Computed values

[GGA-PBEsol] Lu2ScInN (P4/mmm): lowest zone-centre optic mode frequency (negative when imaginary) = 109.0 cm⁻¹